Simulation summary

r2SCAN predicts that MgCd3Se4 [P-43m] has a unit cell volume of 225.5 Å³ and a number of formula units Z of 1. PBEsol gives MnTiVS4 [Cm, monoclinic] a unit cell volume of 207.2 Å³ and a number of formula units Z of 2. r2SCAN predicts that AgInSiS4 [I-4] has a unit cell volume of 338.9 Å³ and a number of formula units Z of 2. MACE-MPA-0 (machine-learned potential) gives Ruddlesden-Popper Ba2SnO4 [I4/mmm] a unit cell volume of 238.2 Å³, a number of formula units Z of 2 and a volume per atom of 17.02 Å³. r2SCAN predicts that LiPr2RuO6 [P21/c, monoclinic] has a unit cell volume of 243.2 Å³, a number of formula units Z of 2 and a volume per atom of 12.16 Å³. r2SCAN predicts that LiMg2 [P-3m1] has a unit cell volume (Z = 2) of 131.0 Å³. PBEsol gives La3Sc3In2C2 [P-4m2, tetragonal] a unit cell volume (Z = 1) of 226.6 Å³ and a volume per atom of 22.66 Å³. r2SCAN predicts that La2Mg3Ge3 [Pnma, orthorhombic] has a unit cell volume (32 atoms) of 807.7 Å³. r2SCAN+U gives alpha-SrCr2O4 a unit cell volume (Z = 4) of 352.2 Å³ and a volume per atom of 12.58 Å³. PET-OMat-S (machine-learned potential) gives LaOs3Sn2 [P6/mmm, hexagonal] a unit cell volume of 122.2 Å³, a number of atoms in the cell of 6 and a volume per atom of 20.36 Å³. r2SCAN+D3(BJ) gives Tl6Al4Ga2S3Se9 [Cm, monoclinic] a unit cell volume of 1295 Å³ and a number of formula units Z of 2. MACE-MPA-0 (machine-learned potential) gives Ag3AuGa3 [Amm2, orthorhombic] a unit cell volume of 503.7 Å³ and a number of formula units Z of 4.